tetragonal Cu2GeMgTe4 (space group No. 121), positive charge carriers (holes); r2SCAN + SOC (remark: The undoped crystal's own electrons and holes change the coefficient by 10 μV/K or more up to 10¹⁸ per cm³ at 300 K, up to 10¹⁹ at 600 K and up to 10²⁰ at 900 K, and the second set's often at heavier doping and lower temperature too. Those values hang on the gap, and on giving electrons and holes the same relaxation time. r2SCAN usually makes a gap too narrow. HSE06 gives these bands a gap of 0.71 eV); Seebeck coefficient (1e+18 cm⁻³ doping, 900 K): 14 uV/K; Seebeck coefficient (1e+19 cm⁻³ doping, 900 K): 75 uV/K; Seebeck coefficient (1e+20 cm⁻³ doping, 900 K): 205 uV/K; Seebeck coefficient (1e+21 cm⁻³ doping, 900 K): 101 uV/K
trigonal ordered TaReS1.5Te2.5 (space group No. 156); r2SCAN+rVV10 (remark: doubtful); net magnetization: 0.19 μB per atom